RbCuAg2Se2 (space group C2/m) / DFT-HSE06 / conventional cell volume: 383.8 Å³ / number of formula units Z: 2
alpha-copper(I) gallium oxide / PET-OMAD-S (machine-learned potential) / conventional cell volume (hexagonal axes): 130.9 Å³ / number of atoms in the cell: 12 / volume per atom: 10.91 Å³
Ca2LiAuIn4 (space group Amm2) / PET-OMat-S (machine-learned potential) / cell volume V: 393.4 Å³ / number of formula units Z: 2
In3As2Sb (space group Cm) / PET-OMat-S (machine-learned potential) / cell volume V: 382.1 Å³ / number of formula units Z: 2
Ni2AuSn (space group F-43m) / DFT-r2SCAN / unit-cell volume: 236.9 Å³ / number of atoms in the cell: 16
Y3Bi2Se (space group P-3m1) / r2SCAN+rVV10 / unit cell volume: 171.2 Å³ / number of atoms in the cell: 6
NbTcO4Cl4 (space group Amm2) / r2SCAN+rVV10 / volume of the conventional unit cell: 414.2 Å³ / number of atoms in the cell: 20 / volume per atom: 20.71 Å³
sillenite-type bismuth silicon oxide / DFT-PBE / unit cell volume (66 atoms): 1087 Å³ / volume per atom: 16.47 Å³
In3AlAsSb3 (space group Amm2) / r2SCAN+SOC / unit cell volume (16 atoms): 511.6 Å³
Y2NiZn (space group P21/m) / DFT-PBEsol / cell volume: 166.2 Å³ / number of atoms in the cell: 8
Mg3ZnO4 (space group C2/m) / DFT-HSE06 / volume of the conventional unit cell: 354.6 Å³ / number of formula units Z: 4
ordered Hf0.25Zr0.75GaSb (space group I4mm) / r2SCAN+rVV10 / cell volume: 514.6 Å³ / number of atoms in the cell: 24 / volume per atom: 21.44 Å³